Task: estimate the r2SCAN+U result for Mo₈CdCa₇Ba₈F₅₆ (space group #1).
Answer: unit cell volume 1205 Å³ and number of formula units Z 1

Task: estimate the r2SCAN result for Zr₃HfO₈ (space group #65).
Answer: unit cell volume 261.8 Å³ and number of formula units Z 2

Q: What does r2SCAN give for RhNi₃Y₂ (space group #166)?
A: The unit cell volume (hexagonal axes, 18 atoms) is 282.6 Å³.

Q: What does revTPSS give for SnSi₅ (space group #156)?
A: The volume of the conventional unit cell is 133.9 Å³ and the number of atoms in the cell is 6.

Q: What does MACE-MPA-0 (machine-learned potential) give for NiCoSi₂ (space group #4)?
A: The conventional cell volume is 87.36 Å³, the number of atoms in the cell is 8 and the volume per atom is 10.92 Å³.

Task: estimate the LDA result for Ga₂O₃ (space group #152).
Answer: volume of the conventional unit cell (Z = 3) 196.0 Å³

Task: estimate the PET-OMat-S (machine-learned potential) result for ZrGe₄SiN₈ (space group #160).
Answer: unit-cell volume (hexagonal axes, Z = 3) 447.4 Å³

Q: What does PBE+D3(BJ) give for GaTe (space group #160)?
A: The unit cell volume (hexagonal axes, Z = 6) is 357.8 Å³ and the volume per atom is 29.81 Å³.